Task: estimate the r2SCAN+D3(BJ) result for CS2 (R-3c).
Answer: cell volume V (hexagonal axes) 1885 Å³ and number of formula units Z 24

Q: What does DFT-r2SCAN give for BiIrSr2O6 (P-1, triclinic) (remark: not the ground state; doubtful)?
A: The cell volume V (10 atoms) is 143.3 Å³ and the volume per atom is 14.33 Å³.

Task: estimate the PET-OMat-S (machine-learned potential) result for Cu4AgRh (Cm, monoclinic).
Answer: cell volume V 159.3 Å³, number of formula units Z 2 and volume per atom 13.27 Å³

Task: estimate the DFT-r2SCAN result for Bi2Ti2CaO (P4/mmm, tetragonal).
Answer: cell volume V (6 atoms) 133.9 Å³

Task: estimate the r2SCAN+rVV10 result for Cs2KLiTe2 (Ibam).
Answer: cell volume V 970.3 Å³ and number of formula units Z 4

Q: What does r2SCAN+rVV10 give for BiCsO2 (R-3, rhombohedral)?
A: The cell volume V (hexagonal axes) is 1694 Å³ and the number of atoms in the cell is 72.

Task: estimate the rev-vdW-DF2 result for GeSb2Se4 (R3m).
Answer: cell volume V (hexagonal axes) 545.4 Å³ and number of atoms in the cell 21

Q: What does DFT-PBEsol give for Mg2SiO4 (P-3m1)?
A: The cell volume V is 146.4 Å³ and the number of formula units Z is 2.

Task: estimate the DFT-r2SCAN result for Pt4ZrHf3 (Pm, monoclinic).
Answer: cell volume V (8 atoms) 150.1 Å³

Q: What does PET-MAD-S 1.6 (machine-learned potential) give for cubic perovskite SnPbO3 (Pm-3m, cubic)?
A: The cell volume V is 67.90 Å³ and the number of atoms in the cell is 5.

Task: estimate the MS2 result for half-Heusler NiTiSb.
Answer: cell volume V (Z = 4) 203.0 Å³

Q: What does r2SCAN+rVV10 give for Bi2In2Ba (P6_3/mmc, hexagonal)?
A: The cell volume V (10 atoms) is 373.8 Å³.

Q: What does DFT-r2SCAN give for GaPd8Ca7Te8O48 (P1, triclinic)?
A: The cell volume V is 909.4 Å³ and the number of formula units Z is 1.

Q: What does HSE06+D3 give for stibnite Sb2S3 (Pnma, orthorhombic)?
A: The cell volume V (20 atoms) is 492.6 Å³.

Task: estimate the DFT-PBE result for CoNiCu2 (P3m1).
Answer: cell volume V 45.71 Å³ and number of atoms in the cell 4

Q: What does DFT-r2SCAN give for brucite (MgO2H2)?
A: The cell volume V is 40.15 Å³ and the number of formula units Z is 1.

Task: estimate the DFT-r2SCAN result for TiPb7Sr16O32 (P2/m, monoclinic).
Answer: cell volume V 864.6 Å³, number of atoms in the cell 56 and volume per atom 15.44 Å³

Q: What does SevenNet-0 (machine-learned potential) give for HgMgSeTe (R3m, rhombohedral)?
A: The cell volume V (hexagonal axes) is 772.7 Å³, the number of atoms in the cell is 24 and the volume per atom is 32.19 Å³.

Task: estimate the r2SCAN0 result for GaTi2 (P6_3/mmc, hexagonal).
Answer: cell volume V 97.44 Å³ and number of formula units Z 2

Task: estimate the DFT-PBEsol result for Mg6Si2N (Fm-3m, cubic).
Answer: cell volume V (36 atoms) 603.4 Å³

Q: What does r2SCAN+rVV10 give for SnSe (Cmc2_1, orthorhombic)?
A: The cell volume V is 217.4 Å³, the number of atoms in the cell is 8 and the volume per atom is 27.18 Å³.

Q: What does DFT-r2SCAN give for Cu4La3Ge4 (Immm, orthorhombic)?
A: The cell volume V (Z = 2) is 444.6 Å³.

Task: estimate the DFT-r2SCAN result for Mg2H3F (Cmcm).
Answer: cell volume V (24 atoms) 247.9 Å³

Q: What does PET-OMAD-S (machine-learned potential) give for B1 YP?
A: The cell volume V (Z = 4) is 175.9 Å³.

Task: estimate the DFT-r2SCAN result for GaNi6B2 (Immm, orthorhombic).
Answer: cell volume V 346.0 Å³ and number of atoms in the cell 36

Q: What does r2SCAN+D3(BJ) give for C26H20N2O4S4 (C2/c)?
A: The cell volume V is 2403 Å³, the number of formula units Z is 4 and the volume per atom is 10.73 Å³.

Task: estimate the DFT (LDA) result for PdHf2Si2 (Immm, orthorhombic).
Answer: cell volume V (Z = 2) 159.0 Å³ and volume per atom 15.90 Å³

Q: What does DFT-PBEsol give for Al2CO (P-4m2, tetragonal)?
A: The cell volume V (4 atoms) is 44.50 Å³.

Task: estimate the DFT-PBEsol result for Ti8N5 (P-4m2).
Answer: cell volume V 147.0 Å³, number of atoms in the cell 13 and volume per atom 11.31 Å³

Q: What does r2SCAN+rVV10 give for AlGaLuN3 (Imm2, orthorhombic)?
A: The cell volume V is 124.5 Å³ and the number of atoms in the cell is 12.

Task: estimate the DFT (LDA) result for VTaS5 (I4mm, tetragonal).
Answer: cell volume V 420.4 Å³ and number of atoms in the cell 14

Q: What does SCAN give for AgCu2Sb (F-43m)?
A: The cell volume V is 262.2 Å³ and the number of atoms in the cell is 16.